DFT results

Ba2SrAg3P3 (P-62m) | HSEsol | energy of formation -0.83 eV/atom
SrRh3B2 (P6/mmm) | r2SCAN meta-GGA | energy of formation -0.61 eV/atom
lithium iodide (LiI) (Pnma) | DFT (PBE) | energy of formation -1.23 eV/atom; vs measured: LiI (Fm-3m): formation enthalpy = -270.41 kJ/mol (298.15 K)
AgPbTe2 (Fd-3m) | r²SCAN+rVV10 | energy of formation -0.21 eV/atom
MgRh6P4 (P-6m2) | r2SCAN meta-GGA | energy of formation -0.81 eV/atom
Na2Cu2ZnTe3 (Imm2) | r2SCAN meta-GGA | energy of formation -0.52 eV/atom
K2PaNbO6 (Fm-3m) | r²SCAN+rVV10 | energy of formation -3.12 eV/atom
CuAlPN3 (C222_1) | HSEsol | energy of formation -0.80 eV/atom
LiMnVF6 (P321) | r²SCAN+U | energy of formation -3.14 eV/atom
BaCu4CdO4 (C222_1) | r2SCAN meta-GGA | energy of formation -1.11 eV/atom
Pt2BiTe (R-3m) | r²SCAN+rVV10 | energy of formation -0.15 eV/atom
K2BaOTe (Cmcm) | r2SCAN meta-GGA | energy of formation -1.77 eV/atom
tungsten(VI) dioxydiiodide (WO2I2) (Imm2) | r²SCAN+rVV10 | energy of formation -1.35 eV/atom
SrLa2Sc2O7 (I4/mmm) | DFT (PBE) | energy of formation -3.34 eV/atom
Sb2SSeTe (R3m) | MACE-MPA-0+D3(BJ) (machine-learned potential) | energy of formation -0.23 eV/atom
KMnCl2F2 (P4/mmm) | r²SCAN+U | energy of formation -2.26 eV/atom
RbTcF5 (C2/c) | r²SCAN+rVV10 | energy of formation -2.71 eV/atom
Mn3Al4Si2 (I4/mmm) | r2SCAN meta-GGA | energy of formation -0.27 eV/atom
Rb2InCrI6 (P-1) | r2SCAN meta-GGA | energy of formation -1.04 eV/atom
Sr2SiP4 (I-42d) | r2SCAN meta-GGA | energy of formation -0.90 eV/atom
Na3ScCl6 (R-3) | r2SCAN meta-GGA | energy of formation -2.24 eV/atom
BaSb (Pnma) | DFT (PBE) | energy of formation -0.86 eV/atom
Th(BH4)4 (I-42m) | r²SCAN+rVV10 | energy of formation -0.25 eV/atom
MnMoO(PO4) (C2/c) | r²SCAN+U | energy of formation -2.28 eV/atom
thallium hexachlorohafnate (Tl2HfCl6) (P2_1/c) | r²SCAN+rVV10 | energy of formation -1.84 eV/atom
strontium carbonate (SrCO3) (P2_1/m) | HSE06 hybrid DFT | energy of formation -2.35 eV/atom; vs measured: SrCO3 (Pnma): formation enthalpy = -1220.1 kJ/mol (298 K)
LiSrLaI6 (P-31c) | r2SCAN meta-GGA | energy of formation -1.71 eV/atom
Bi2CdSnO6 (Pc) | r2SCAN meta-GGA | energy of formation -1.44 eV/atom
LiCrO2 (P63mc) | r²SCAN+U | energy of formation -2.39 eV/atom
LiGdO2 (P21/c) | r2SCAN meta-GGA | energy of formation -3.01 eV/atom
GdFe6Al6 (Immm) | r2SCAN meta-GGA | energy of formation -0.32 eV/atom
witherite (barium carbonate) (Pnma) | r2SCAN meta-GGA | energy of formation -2.45 eV/atom; vs measured: formation enthalpy = -1216 kJ/mol, or -2.521 eV/atom (298 K)